According to r²SCAN, Au4 Cu5 Pt1 (P4/mmm) has a real relative permittivity (n² − k²) at 633 nm of -9.4 and an imaginary part of the dielectric constant at a wavelength of 633 nm of 12.
At the r²SCAN level, Hf1 Ti1 Zr1 (P6_3/mmc) shows a real relative permittivity (n² − k²) at 633 nm of 2.8 and an imaginary part of the dielectric constant at a wavelength of 633 nm of 25.